According to LDA+U, CsKReBr₆ [F-43m, cubic] (remark: not the ground state) has a volume of the conventional unit cell (36 atoms) of 1058 Å³. At the LDA level, Ag₂Se₃ [Immm, orthorhombic] shows a volume of the conventional unit cell of 220.2 Å³, a number of atoms in the cell of 10 and a volume per atom of 22.02 Å³. At the PBEsol level, Mn₅HgSe₃Te₃ [P3m1, trigonal] shows a volume of the conventional unit cell of 337.4 Å³ and a number of atoms in the cell of 12. According to PBEsol, Sc5IrIn4 [P4/mmm] has a volume of the conventional unit cell (10 atoms) of 205.6 Å³. At the vdW-DF3-opt2 level, NaLiO [P4/nmm] shows a volume of the conventional unit cell of 60.36 Å³ and a number of formula units Z of 2. At the HSE06 level, CdHgS₂ [R3m, rhombohedral] shows a volume of the conventional unit cell (hexagonal axes) of 617.5 Å³ and a number of formula units Z of 6. According to HSE06, SrAuSi₂P₃ [P2₁/m, monoclinic] has a volume of the conventional unit cell of 313.0 Å³, a number of atoms in the cell of 14 and a volume per atom of 22.36 Å³. According to r2SCAN+SOC, La₅AgPb₃ [P6₃/mcm, hexagonal] has a volume of the conventional unit cell (18 atoms) of 583.9 Å³ and a volume per atom of 32.44 Å³. According to LDA, Ca4Ni3(CN)2C [C2/m] has a volume of the conventional unit cell of 333.6 Å³ and a number of formula units Z of 2. At the r2SCAN level, Mn3Pd3Ge2 [P-62m] shows a volume of the conventional unit cell (Z = 1) of 121.4 Å³. At the r2SCAN+rVV10 level, HfTi4C5 [I4/mmm] shows a volume of the conventional unit cell (20 atoms) of 212.1 Å³. At the BLYP level, MoB₃ [R-3m, rhombohedral] shows a volume of the conventional unit cell (hexagonal axes) of 228.3 Å³ and a number of formula units Z of 6. At the r2SCAN level, FeCoAs [P-62m, hexagonal] shows a volume of the conventional unit cell of 112.1 Å³, a number of formula units Z of 3 and a volume per atom of 12.46 Å³. At the SCAN level, SrLaAlGeO₆ [R3, rhombohedral] shows a volume of the conventional unit cell (hexagonal axes, Z = 3) of 327.9 Å³ and a volume per atom of 10.93 Å³. According to r2SCAN, Ag₂SiSe₃ [Cc, monoclinic] has a volume of the conventional unit cell (Z = 4) of 572.0 Å³ and a volume per atom of 23.83 Å³. At the PBE level, CeNO₄ [I4₁/amd, tetragonal] shows a volume of the conventional unit cell of 293.4 Å³, a number of formula units Z of 4 and a volume per atom of 12.23 Å³.